Computed values

- monoclinic Mg4NiO5 (C2/m): r2SCAN+U hull distance 6 meV/atom, theoretical density 4.23 g/cm3
- monoclinic V8Cr2Mn (C2/m): r2SCAN+SOC spin part of the magnetisation 0.16 T
- tetragonal CoNi12Al3 (P4/mmm): r²SCAN ħω_p 3.89 eV, rms Fermi velocity ⟨v_F²⟩^(1/2) 3.36 ×10⁵ m/s, product of resistivity and mean free path 13.1 ×10⁻¹⁶ Ω m², min. plasma freq. 3.10 eV, maximum plasma frequency 4.23 eV, product of resistivity and electron mean free path along the most favourable axis 11.2 ×10⁻¹⁶ Ω m²
- hexagonal CrCo2 (P63/mmc): PBEsol near-Fermi-level density of states (DOS, window half-width ≈ 0.2 eV) 1.083 states/eV per atom, VRH shear modulus G 144.5 GPa, isotropic Young's modulus in the Voigt–Reuss–Hill (VRH) scheme 369.7 GPa, elastic constant C11 490.7 GPa, elastic constant C12 206.4 GPa, elastic constant C13 138.6 GPa
- tetragonal Ca2Rh3IrSb4 (P-4m2): r²SCAN Poisson ratio (ν) 0.39, theoretical density 8.37 g/cm3, bulk modulus 102 GPa
- triclinic MgAl2B28 (P1): r2SCAN shifted to the HSE06 gap principal refractive index at 589 nm (50° from a) 3.15, RI at 589 nm (vibration direction 32° from b) 3.17, n at 589 nm along the indicatrix axis 20° from the crystallographic c axis 3.19
- tetragonal ThGeS (I4/mmm): r2SCAN+SOC (remark: The undoped crystal's own electrons and holes change the coefficient by 10 μV/K or more up to 10²¹ per cm³ at 300 K, up to 10²¹ at 600 K and up to 10²¹ at 900 K, and the second set's often at heavier doping and lower temperature too. Those values hang on the overlap, and on giving electrons and holes the same relaxation time. r2SCAN can close a real gap. HSE06 gives these bands no gap) Seebeck coefficient S_a of the undoped material at 600 K 55 μV/K
- FrTbZnSe3 (Cmcm): r2SCAN+rVV10 average volume per atom 30 Å^3/atom
- NaAlPo2 (I4/mcm): r2SCAN+SOC SOC-induced valence-band spin splitting 0.00 meV, valence-band spin-splitting coefficient α 0.00 eV Å, spin-orbit-induced spin splitting in the conduction band 0.00 meV, CB spin-splitting coefficient α 0.00 eV Å
- tetragonal Cr2NiCu (P4/mmm): r²SCAN average volume per atom 12 Å^3/atom
- LiAgCo2F8 (Cmmm): r2SCAN+U average volume per atom 12 Å^3/atom
- trigonal InVMo2O8 (P-3m1): HSE06 calculated min. direct gap 2.75 eV
- monoclinic BiCuO3 (P21/c): r²SCAN root-mean-square displacement of bismuth atoms along a at 298 K 0.091 Å, Bi rms displacement from equilibrium along b, ⟨u_b²⟩^(1/2), at 298 K 0.091 Å, root-mean-square displacement of bismuth along the c axis at 298 K 0.091 Å, root-mean-square displacement of copper atoms along a at 298 K 0.085 Å, Cu rms displacement from equilibrium along b, ⟨u_b²⟩^(1/2), at 298 K 0.078 Å, root-mean-square displacement of copper along the c axis at 298 K 0.100 Å
- triclinic C30H26MnN4O4S2 (P-1): r2SCAN+rVV10 net magnetization 0.1 μ_B/atom
- rhombohedral B3O3N (R32): r²SCAN theoretical density 2.35 g/cm3, energy above the lowest-energy combination of other phases 95 meV/atom, crystal binding energy relative to isolated atoms 6.67 eV per atom
- monoclinic La6SbP3S2 (C2/m): r2SCAN+rVV10 minimum La–P interatomic distance 2.94 Å, minimum La–S interatomic distance 3.01 Å, minimum La–Sb interatomic distance 3.14 Å